Simulation summary

When PdRh2Cu4Cr (space group P-4m2, tetragonal) is calculated with PBEsol+DMFT, the largest long-lived d-shell local moment in the paramagnetic state is 2.515 Bohr magnetons and the max. instantaneous d moment is 3.072 Bohr magnetons. When Zn4Ag3Rh (space group P4/mmm, tetragonal) is calculated with PBEsol+DMFT, the largest long-lived d-shell local moment in the paramagnetic state is 0.039 Bohr magnetons, the max. instantaneous d moment is 1.021 Bohr magnetons and the quasiparticle mass enhancement factor m*/mb is 1.030. We ran PBEsol+DMFT on Mn2CaAs2 (space group P-3m1, trigonal) (remark: not the ground state) and found that its largest long-lived d-shell local moment in the paramagnetic state is 4.057 Bohr magnetons and its max. instantaneous d moment is 4.136 Bohr magnetons. When the (001) surface of Pd2Ni (space group Immm) (12.2 Å film) is calculated with PBEsol+DMFT, the largest long-lived d-shell local moment in the paramagnetic state is 0.855 Bohr magnetons and the max. instantaneous d moment is 1.056 Bohr magnetons. When ZnV4C2As (space group P-6m2, hexagonal) (ε_[11-20] = -0.75%, uniaxial) is calculated with PBEsol+DMFT, the largest long-lived d-shell local moment in the paramagnetic state is 0.157 Bohr magnetons, the max. instantaneous d moment is 1.811 Bohr magnetons and the quasiparticle mass enhancement factor m*/mb is 1.217. When tetragonal iron hemiboride (at 8 gigapascals) is calculated with PBEsol+DMFT, the largest long-lived d-shell local moment in the paramagnetic state is 0.943 Bohr magnetons, the max. instantaneous d moment is 1.968 Bohr magnetons and the quasiparticle mass enhancement factor m*/mb is 2.243. When Ca2MoInN (space group P4/mmm) is calculated with PBEsol+DMFT, the largest long-lived d-shell local moment in the paramagnetic state is 1.323 Bohr magnetons, the max. instantaneous d moment is 2.189 Bohr magnetons and the quasiparticle mass enhancement factor m*/mb is 2.644. When Pt2VS6 (space group P-3m1, trigonal) (at 4 gigapascals) is calculated with PBEsol+DMFT, the largest long-lived d-shell local moment in the paramagnetic state is 1.156 Bohr magnetons, the max. instantaneous d moment is 2.041 Bohr magnetons and the quasiparticle mass enhancement factor m*/mb is 1.990.